Calculated properties

DFT-r2SCAN gives wurtzite AlSb (space group P63mc) a volume of the conventional unit cell (Z = 2) of 118.2 Å³ and a volume per atom of 29.54 Å³. DFT-HSE06 gives Al(SO₄)F (space group Pnna, no. 52) a volume of the conventional unit cell of 747.6 Å³ and a number of formula units Z of 8. DFT-HSE06 predicts that Ba2NbMoO6 (space group R-3m) has a unit-cell volume (hexagonal axes) of 820.8 Å³ and a number of formula units Z of 6. DFT-PBEsol predicts that ScCuS₂ (space group R3m, no. 160) has a unit cell volume (hexagonal axes) of 215.2 Å³, a number of atoms in the cell of 12 and a volume per atom of 17.93 Å³. DFT-PBEsol predicts that anhydrous cadmium sulfate (space group Cmcm, no. 63) has a volume of the conventional unit cell (24 atoms) of 316.5 Å³. DFT-r2SCAN predicts that Ca₃MoO₅ (space group C2/m, no. 12) has a cell volume V of 496.4 Å³ and a number of atoms in the cell of 36. BEEF-vdW predicts that HfZrTi₂Ta₄Ge₄ (space group Amm2, no. 38) has a cell volume of 433.7 Å³ and a number of formula units Z of 2. rev-vdW-DF2 gives ordered AlTe₀.₅Se₀.₅ (space group P3m1, no. 156) a unit cell volume (8 atoms) of 224.8 Å³. DFT-PBEsol predicts that SrCaAuSb (space group F-43m) has a volume of the unit cell (Z = 4) of 436.2 Å³. r2SCAN+rVV10 predicts that Ta₃Ir₃Bi₂ (space group P4/nmm, no. 129) has a conventional cell volume of 328.3 Å³ and a number of atoms in the cell of 16. DFT-r2SCAN gives LuHSe (space group P6₃/mmc, no. 194) a cell volume of 94.08 Å³, a number of formula units Z of 2 and a volume per atom of 15.68 Å³. DFT-r2SCAN gives Mg4CuO5 (space group I4/m) a conventional cell volume (Z = 2) of 186.0 Å³. r2SCAN+rVV10 gives AgCuCdGeSe₄ (space group I4̄, no. 82) a conventional cell volume of 388.6 Å³ and a number of formula units Z of 2. DFT-r2SCAN gives CuTaTe₃ (space group P2/m, no. 10) a unit cell volume (Z = 4) of 540.2 Å³. r2SCAN+D3(BJ)-ATM gives BiSb₃Se₄Te₂ (space group Cm, no. 8) a unit-cell volume (Z = 2) of 595.2 Å³ and a volume per atom of 29.76 Å³. r2SCAN+D3(BJ) gives CBr₃F₃Ge (space group C2/m, no. 12) a cell volume (Z = 4) of 783.4 Å³. DFT-PBEsol predicts that Ga₅P₂As₃ (space group Imm2, no. 44) has a cell volume V of 431.7 Å³ and a number of formula units Z of 2. DFT-r2SCAN gives Th₇Ni₃ (space group P6₃mc, no. 186) a cell volume V of 517.8 Å³, a number of atoms in the cell of 20 and a volume per atom of 25.89 Å³. DFT-HSE06 gives CsGaSbH (space group P3m1, no. 156) a unit-cell volume (4 atoms) of 114.5 Å³. vdW-DF2 predicts that NaScO₂ (space group R3m, no. 160) has a cell volume (hexagonal axes) of 152.5 Å³ and a number of formula units Z of 3. DFT-PBEsol gives Pd₅Zn₃ (space group Cmmm, no. 65) a unit-cell volume of 224.3 Å³, a number of formula units Z of 2 and a volume per atom of 14.02 Å³. DFT-r2SCAN gives Li₄TcRhSi₂ (space group P4̄m2, no. 115) a cell volume of 106.2 Å³, a number of atoms in the cell of 8 and a volume per atom of 13.27 Å³. PET-OMat-S (machine-learned potential) predicts that Zr₄Al₂CN (space group P312, no. 149) has a cell volume V of 407.9 Å³ and a number of atoms in the cell of 24. DFT-PBEsol gives Li₂BiSbO₄ (space group P2/m, no. 10) a unit cell volume of 103.1 Å³ and a number of formula units Z of 1. r2SCAN+rVV10 gives Cs₃Sc₂CrSe₆ (space group C2/m, no. 12) a unit cell volume of 667.0 Å³ and a number of formula units Z of 2. DFT-r2SCAN gives Mg₂Zn₂SeTe₃ (space group Cm, no. 8) a unit-cell volume of 469.6 Å³ and a number of formula units Z of 2. PET-MAD-S 1.6 (machine-learned potential) gives CdHg₂Te₃ (space group F222, no. 22) a conventional cell volume of 681.7 Å³ and a number of formula units Z of 4. SevenNet-0 (machine-learned potential) predicts that GaAl3N4 (space group Pm) has a volume of the unit cell (8 atoms) of 87.10 Å³. MACE-MPA-0 (machine-learned potential) predicts that Pt₂PdNiSi₄ (space group Pm, no. 6) has a unit cell volume (Z = 1) of 114.7 Å³. RPBE predicts that alpha-cristobalite germanium(IV) oxide (space group P4₁2₁2, no. 92) has a volume of the unit cell (Z = 4) of 193.7 Å³. DFT-r2SCAN gives CuAu-ordered CuInS2 (space group P-4m2) a cell volume V (4 atoms) of 84.85 Å³. HSE12 gives MAX-phase Zr₂InN a volume of the unit cell of 138.0 Å³ and a number of atoms in the cell of 8.